DFT results

r²SCAN gives ZnCu2PdSc4 [R-3m] a permittivity at 633 nm (ε1) of -2.1 and a permittivity at 633 nm (ε2) of 7.8.
r²SCAN gives Al6Au3Y2 [P-62m] a permittivity at 633 nm (ε1) of 2.7 and a permittivity at 633 nm (ε2) of 15.
r²SCAN gives Zn2Ga8Sn [Cmmm] a permittivity at 633 nm (ε1) of -29 and a permittivity at 633 nm (ε2) of 29.
r²SCAN gives LaPdAu4 [P-6m2] a permittivity at 633 nm (ε1) of -2.4 and a permittivity at 633 nm (ε2) of 13.
r²SCAN predicts that Sn8AgPd2 [C2/m] has a permittivity at 633 nm (ε1) of -18 and a permittivity at 633 nm (ε2) of 26.
r²SCAN gives PtIrTiMg [F-43m] a permittivity at 633 nm (ε1) of -0.08 and a permittivity at 633 nm (ε2) of 17.
r²SCAN predicts that Al2GaLa [Ama2] has a permittivity at 633 nm (ε1) of -8.5 and a permittivity at 633 nm (ε2) of 28.
r²SCAN predicts that Al4Pd2Zr3 [C2/m] has a permittivity at 633 nm (ε1) of 1.4 and a permittivity at 633 nm (ε2) of 20.
r2SCAN+rVV10 gives Sn2AgSbSe4 [P2/m] a permittivity at 633 nm (ε1) of -4.1 and a permittivity at 633 nm (ε2) of 27.
r2SCAN+rVV10 predicts that La4As3Se [Pmmm] has a permittivity at 633 nm (ε1) of 9.6 and a permittivity at 633 nm (ε2) of 6.0.
r²SCAN predicts that Sn4In3CaBa2 [P-4m2] has a permittivity at 633 nm (ε1) of -2.9 and a permittivity at 633 nm (ε2) of 19.
r²SCAN predicts that Sr2PdIn8 [P4/mmm] has a permittivity at 633 nm (ε1) of -21 and a permittivity at 633 nm (ε2) of 20.
r²SCAN gives Ba2LaAu6 [P6/mmm] a permittivity at 633 nm (ε1) of -3.0 and a permittivity at 633 nm (ε2) of 10.
r²SCAN predicts that La2Zn7In [P-4m2] has a permittivity at 633 nm (ε1) of -2.2 and a permittivity at 633 nm (ε2) of 19.
r²SCAN predicts that AuPdMg3 [Cmcm] has a permittivity at 633 nm (ε1) of -13 and a permittivity at 633 nm (ε2) of 13.
r²SCAN gives Ba2MgCu3Sn4 [P-4m2] a permittivity at 633 nm (ε1) of -0.37 and a permittivity at 633 nm (ε2) of 9.2.
r²SCAN gives CuPt4Mg5 [P4/mmm] a permittivity at 633 nm (ε1) of -14 and a permittivity at 633 nm (ε2) of 16.
r²SCAN gives AgIr3Sc4 [R-3m] a permittivity at 633 nm (ε1) of -6.9 and a permittivity at 633 nm (ε2) of 14.
r2SCAN+rVV10 gives Ge5AsTe4 [I4/mmm] a permittivity at 633 nm (ε1) of -34 and a permittivity at 633 nm (ε2) of 40.
r2SCAN+rVV10 predicts that Bi4Ni [P4/nbm] has a permittivity at 633 nm (ε1) of -9.9 and a permittivity at 633 nm (ε2) of 31.
r²SCAN predicts that AlCuMn2 [P4mm] has a permittivity at 633 nm (ε1) of 1.8 and a permittivity at 633 nm (ε2) of 18.
r²SCAN gives SrPdCuAl [R3m] a permittivity at 633 nm (ε1) of -7.3 and a permittivity at 633 nm (ε2) of 4.8.
r²SCAN gives Al3IrNi2Zr3 [P-62m] a permittivity at 633 nm (ε1) of 1.4 and a permittivity at 633 nm (ε2) of 30.
r²SCAN predicts that Au2Sr3 [R-3] has a permittivity at 633 nm (ε1) of -10 and a permittivity at 633 nm (ε2) of 9.3.
r2SCAN+rVV10 gives RhTe5 [Cmmm] a permittivity at 633 nm (ε1) of -13 and a permittivity at 633 nm (ε2) of 20.
r²SCAN gives PdIrZrMg [F-43m] a permittivity at 633 nm (ε1) of -2.6 and a permittivity at 633 nm (ε2) of 9.5.
r²SCAN predicts that MgLa5S8 [I-4] has a permittivity at 633 nm (ε1) of 6.6 and a permittivity at 633 nm (ε2) of 1.2.
r²SCAN gives TaIr2Pd [P4/mmm] a permittivity at 633 nm (ε1) of 24 and a permittivity at 633 nm (ε2) of 30.
r²SCAN gives ordered Au2In0.5Ga0.5Sn [Imma] a permittivity at 633 nm (ε1) of -28 and a permittivity at 633 nm (ε2) of 22.
r²SCAN predicts that Zn16IrY2 [R3m] has a permittivity at 633 nm (ε1) of -5.6 and a permittivity at 633 nm (ε2) of 19.
r²SCAN predicts that La2CoGe [P21/m] has a permittivity at 633 nm (ε1) of 2.9 and a permittivity at 633 nm (ε2) of 18.
r²SCAN gives Ru2NiMo [P4/mmm] a permittivity at 633 nm (ε1) of -12 and a permittivity at 633 nm (ε2) of 55.